Calculated properties

formula	symmetry	theory	calculated onset above band gap [eV]	onset of direct absorption at 10 per μm [eV]	direct absorption at 589 nm [per μm]	efficiency of an ideal solar cell 0.5 μm thick by direct absorption [%]
PdC10N2H10Cl4	C2/m	r²SCAN+rVV10 shifted to the HSE06 gap	0.07	4.33	0.00	9.7